Task: estimate the DFT-r2SCAN result for strontium manganese oxide (Sr4Mn2O7) in P2_1/c.
Answer: largest spin-wave velocity 16 km/s

Task: estimate the DFT-r2SCAN result for the Y-Sc compound YSc2 in C2/m.
Answer: largest spin-wave velocity 27 km/s